Computed values

| Crystal | Symmetry | Method | Result |
|---|---|---|---|
| Sr4CuAuSb2 | P4/mmm, #123 | optB88-vdW | conventional cell volume 243.3 Å³; number of atoms in the cell 8 |
| rocksalt zirconium monophosphide | - | DFT (PBEsol) | conventional cell volume 143.5 Å³; number of formula units Z 4 |
| CaTe2O5 | C2/c, #15 | DFT (r2SCAN) | unit-cell volume 526.6 Å³; number of atoms in the cell 32 |
| SiO2 | C2/m | DFT (PBEsol) | unit cell volume (24 atoms) 218.3 Å³ |
| Ag2LiSbS4 | I-42m | HSEsol | conventional cell volume (Z = 2) 367.0 Å³ |
| CdFe2S4 | P-421m | DFT (r2SCAN) | volume of the unit cell 314.9 Å³; number of atoms in the cell 14 |
| Pb3CdSn2Se6 | Amm2, #38 | DFT (r2SCAN) | conventional cell volume (24 atoms) 670.5 Å³; volume per atom 27.94 Å³ |
| SrSiN2 | I-42d, #122 | B3PW91 | volume of the unit cell 210.9 Å³; number of formula units Z 4 |
| SiGe2P4 | P21/m, #11 | DFT (PBEsol) | cell volume 313.9 Å³; number of formula units Z 2 |
| SnHfO3 | R3m, #160 | PET-OMAD-S (machine-learned potential) | unit cell volume (hexagonal axes, Z = 3) 211.0 Å³ |
| K2NaCeF8 | I-4m2, #119 | DFT (r2SCAN) | unit cell volume (24 atoms) 388.3 Å³ |
| In2Ga2N3As | R3m, #160 | DFT (PBEsol) | conventional cell volume (hexagonal axes) 383.3 Å³; number of atoms in the cell 24 |